Calculated properties

## NiMgY in P-62m
r2SCAN meta-GGA results
real part of the dielectric function at 633 nm: -6.8
imaginary dielectric function ε2(633 nm): 20

## CsH2ICl8 in P-1
r²SCAN+rVV10 shifted to the HSE06 gap results
refractive index at 589 nm for light polarized at 26° to b: 2.23
RI at 589 nm (vibration direction 34° from a): 2.26
index of refraction at 589 nm almost perpendicular to the ab-plane: 2.27

## CaCoAs2O7 in P21/c
HSE06 hybrid DFT results
computed electronic band gap: 4.04 eV

## HgPt2Mg3 in P4/mmm
r2SCAN meta-GGA results
g(EF): 0.26 per eV per atom

## B1 AgCl, uniaxial strain ε = +1.6% along [111]
DFT (PBEsol) results
lowest optical-branch frequency at the BZ center (negative for an imaginary mode): 112.9 cm-1
average ε∞: 5.521
orientationally averaged refractive index in the long-wavelength limit: 2.350
optical birefringence (extraordinary minus ordinary): 0.020
observed: unstrained AgCl (Fm-3m): electronic permittivity = 3.97; unstrained AgCl (cubic, Fm-3m): refractive index = 2.0224 (at 1000 nm)

## BaPdP2O8 in C2/m, substitutional Cr impurity at the Pd site, assuming phase equilibrium with the bulk decomposition products
r²SCAN with HSE06 band edges results
remark: further charges may be stable
formation energy (EF = Eg/2): -0.05 eV

## CoZn3F8 in C2/m
LDA+U results
total magnetic moment per atom: 0.25 μ_B/atom

## C20H22N2NiO10S2 in P-1
r²SCAN+rVV10 results
elastic stiffness constant C11: 21.5 GPa
elastic stiffness constant C12: 14.5 GPa
elastic stiffness constant C13: 18.9 GPa
elastic stiffness constant C22: 26.6 GPa
elastic stiffness constant C23: 23.1 GPa
elastic stiffness constant C33: 54.4 GPa

## EuBrCl in Pnma
r²SCAN+rVV10 results
bulk elastic modulus: 43 GPa

## inverse spinel SnMg2O4 in Imma, absolute temperature 300 K
r2SCAN meta-GGA results
force from third-order IFCs as % of that from second-order IFCs at classical thermal displacements: 15
Γ_4ph as a percentage of Γ_total for heat-carrying phonons: 3
percent of lattice heat conduction due to interband phonon tunneling: 2

## Pd6MgSi4 in P-6m2
r2SCAN meta-GGA results
colour parameter L*: 75
CIE a*: 3
CIE 1976 b* coordinate: -3
metric chroma C*ab: 4

## Y5Si2B8 in P4/mbm
r2SCAN meta-GGA results
elastic shear modulus: 106 GPa
elastic modulus (E): 249 GPa
lateral contraction ratio ν: 0.18
volumetric mass density: 4.59 g/cc
bulk modulus: 126 GPa
Ranganathan–Ostoja-Starzewski anisotropy index: 0.15

## N-melilite (Y2Si3O3N4), n-type carriers
r²SCAN+SOC results
thermopower S with 1e+18 carriers/cm³ at 900 K: -600 μV K⁻¹
thermopower S with 1e+19 carriers/cm³ at 900 K: -402 μV K⁻¹
thermopower S with 1e+20 carriers/cm³ at 900 K: -214 μV K⁻¹
thermopower S with 1e+21 carriers/cm³ at 900 K: -82 μV K⁻¹

## MgBaF4 in Cmc2_1
r2SCAN meta-GGA results
volumetric mass density: 4.54 g/cc
energy relative to the most stable decomposition products: 4 meV/atom
E_coh per atom: 5.23 eV per atom
observed: density = 4.539 g/cm³ (orthorhombic, 293 K, X-ray density)

## Y3AgIn3Ge2 in P-62m
r2SCAN meta-GGA results
bare Drude plasma energy: 3.28 eV
minimum principal-axis bare plasma energy ħω_p,min: 3.11 eV
lowest plasmon energy: 13.36 eV
opaque-surface solar absorptance α_sol: 43 %
luminous transmittance of a 10 nm thick film: 19 %
width of the hyperbolic region: 0.00 eV

## TiNa3F7 in Cm
r²SCAN shifted to the HSE06 gap results
long-wavelength index of refraction: 1.47
ion-clamped dielectric constant: 2.15
refractive index at 589 nm: 1.48
birefringence Δn at long wavelengths: 0.015
optical birefringence at 589 nm: 0.017
Abbe number: 52